{"formula": "Ca3BN3", "sg": "Cmcm", "xc": "r2SCAN", "unit cell volume [Å³]": 376.6, "number of formula units Z": 4}
{"formula": "SrCu2Ge2", "sg": "I4/mmm", "xc": "PBE", "unit cell volume (Z = 2) [Å³]": 190.5}